Ca₂OSe in P4/nmm by r²SCAN → cell volume per atom 23.1 Å3/atom
Cs₂ZnNp₂S₆ in C2/m by r²SCAN+rVV10 shifted to the HSE06 gap → RI at 589 nm (close to the ab-plane normal) 2.15, RI at 589 nm (vibration direction 31° from b) 2.42, RI at 589 nm (vibration direction 32° from a) 2.48
chalcopyrite BeSnAs2 in I-42d by r²SCAN (remark: signs depend on the cell's orientation) → electronic part of the linear electro-optic coefficient r63 -1.34 pm/V, electronic part of the linear electro-optic coefficient r41 -1.43 pm/V
MgPt₃O₈ in R3̄m by r²SCAN+rVV10 → elastic modulus c11 311 GPa, elastic modulus c12 93.2 GPa, elastic modulus c13 32.2 GPa, elastic modulus c33 61.0 GPa, elastic modulus c44 15.0 GPa, elastic modulus c14 3.6 GPa
Ca4TiN4 in P-1, C on N's site, site 2i at 0.12 0.17 0.57 by r²SCAN with HSE06 band edges → (1+/0) level relative to the valence band maximum 0.65 eV, donor ionization energy (1+/0) 1.83 eV, acceptor ionization energy (0/1-) 1.36 eV, (0/1-) level's depth below the conduction band minimum 1.13 eV
Rb₂CuRhF₆ in Fm3̄m by r²SCAN → energy above the ground-state hull 39 meV per atom, cohesive energy 3.89 eV per atom, mass density 5.23 g/cm3
hexagonal PbI₂(0001) [4H polytype] covered by monoclinic Ga₄GeO₈(201̄) by r²SCAN+rVV10 → work of separation W_sep 0.21 J/m^2, closest atomic contact across the interface 2.61 angstrom, interface dipole (ID) 0.15 eV
HfTi₃Bi in C2/m by r²SCAN → Hf 5d electron count per atom (filled states) 3.1, occupied Hf 5d band centre relative to EF -1.62 eV, Ti 3d electron count per atom (filled states) 2.9, occupied Ti 3d band centre relative to EF -1.16 eV, Bi 6s electron count per atom (filled states) 1.6, occupied Bi 6s band centre relative to EF -11.67 eV
RbInS₂ in C2/c by revPBE+D3 → computed bandgap energy 2.33 eV
CsZn₂UCl₈ in R3̄ by HSE06 → computed minimum vertical gap between the valence and conduction bands 3.23 eV
bcc chromium, substitutional yttrium atom, 1 in 32 by PBEsol → substitution energy E_sub 3.49 eV
Ba₂Pd₆P₃ in P6̄2m by r²SCAN → interband ε2 at 0.5 eV 42, interband ε2 at 0.75 eV 30, interband ε2 at 1 eV 22, interband ε2 at 1.25 eV 22, interband ε2 at 1.5 eV 22, interband ε2 at 2 eV 13